Computed values

Crystal	Space group	Case	Functional	Remark	Result
Al0.1875Ga0.8125As/Ge, strained to Ge (110)	-	-	HSE06 + spin-orbit coupling	this method failed a lab check: barrier for electrons	conduction band offset (Ge relative to Al0.1875Ga0.8125As) -0.0992 eV
trigonal Mg2Al2S5	P-3m1, #164	-	r2SCAN and r2SCAN+rVV10	-	static dielectric constant ε0 9
hexagonal CaZnGa	P6_3/mmc, #194	-	r2SCAN meta-GGA	-	CIELAB lightness 84; CIELAB a* -1; b* 16; C* value in CIELAB color space 16
tetragonal Y2Ir3CuGa4	P-4m2, #115	-	r2SCAN meta-GGA	-	average QTAIM atomic volume of Y 15.2 Å³; average QTAIM atomic volume of Ir 24.9 Å³; average QTAIM atomic volume of Cu 14.3 Å³; average QTAIM atomic volume of Ga 14.2 Å³
wurtzite-stannite Ag2HgSnSe4	-	-	r2SCAN + spin-orbit coupling	The undoped crystal's own electrons and holes change the coefficient by 10 μV/K or more up to 10¹⁹ per cm³ at 300 K, up to 10²⁰ at 600 K and up to 10²⁰ at 900 K, and the second set's often at heavier doping and lower temperature too. Those values, of which some even have their sign reversed, hang on the gap, and on giving electrons and holes the same relaxation time. r2SCAN usually makes a gap too narrow. HSE06 gives these bands a gap of 0.41 eV	intrinsic Seebeck coefficient along the c axis at 300 K -89 μV K⁻¹; intrinsic Seebeck coefficient along the c axis at 600 K -86 μV K⁻¹; intrinsic Seebeck coefficient along the c axis at 900 K -81 μV K⁻¹
orthorhombic NaB15	Imma, #74	-	AM05	-	E_f 0.0 eV atom⁻¹
monoclinic Y2(CN2)3	C2/m, #12	Ca-on-Y substitution (Ca_Y)	r2SCAN with HSE06 band edges	further charges may be stable	unpaired electron number in the q = 0 state 1; unpaired electron number in the q = -1 state 0.00
orthorhombic TiTaNi2Al4	Pmm2, #25	-3% strain applied along the [001] axis	r2SCAN meta-GGA	-	unit cell dimension a 2.965 Å; lattice parameter b 4.345 Å; cell parameter along the c axis 8.802 Å; density 6.651 g/cc; mean NN distance 2.530 Å; shortest Ni nearest-neighbour distance 2.422 Å
tetragonal K2Na(NH2)3	P4_2/m, #84	-	r2SCAN meta-GGA	-	ΔE_hull 0.0 meV/atom; E_coh 3.03 eV atom⁻¹; density 1.65 g/cc
monoclinic Nb4Pd	C2/m, #12	-	r2SCAN meta-GGA	-	free-carrier plasma frequency 4.59 eV; square root of the mean-square Fermi velocity 3.98 ×10⁵ m/s; electrical resistivity times electron MFP 10.2 ×10⁻¹⁶ Ω m²; lowest plasma frequency ωp 4.07 eV; maximum Drude plasma frequency 4.93 eV; ρ × λ (best axis) 9.10 ×10⁻¹⁶ Ω m²
magnesiocoulsonite (MgV2O4)	-	+1.6% strain applied along the [001] axis	GGA-PBEsol	not the ground state	lowest q = 0 optical phonon frequency ν_opt (minus sign if imaginary) -103.5 cm⁻¹
tetragonal LaBiCu2O2Se2	P4mm, #99	Zr-on-La substitution (Zr_La)	DD-RSH-CAM	-	(+1/0) CTL above the VBM 1.30 eV; donor ionization energy (+1/0) 0.00 eV
orthorhombic TiTa6Sn	Amm2, #38	-	r2SCAN meta-GGA	-	Ti 3d contribution to N(EF) in states per eV per Ti atom 1.35; Ta 5d contribution to N(EF) in states per eV per Ta atom 0.91; Sn 5s contribution to N(EF) in states per eV per Sn atom 0.051; Sn 5p contribution to N(EF) in states per eV per Sn atom 0.19
Y2NiSn2	C2/m	-	r2SCAN meta-GGA	-	electric field gradient Vzz at Ni -2.09 ×10²¹ V/m²; ηQ(Ni) 0.64; Ni NQCC (absolute value) 8.19 MHz; maximum nickel nuclear quadrupole resonance (NQR) frequency 4.37 MHz
triclinic NiSb2F12	P-1, #2	-	r2SCAN+U+rVV10	-	rms displacement of F along the a axis at 298 K 0.126 Å; root-mean-square displacement of fluorine atoms along b at 298 K 0.122 Å; √⟨u_c²⟩ of F at 298 K 0.128 Å
cubic AgMnCr4Se8	F-43m, #216	-	r2SCAN meta-GGA	-	Ag RMS displacement per axis at 298 K 0.115 Å; Mn RMS displacement per axis at 298 K 0.100 Å; Cr RMS displacement per axis at 298 K 0.094 Å; Se RMS displacement per axis at 298 K 0.095 Å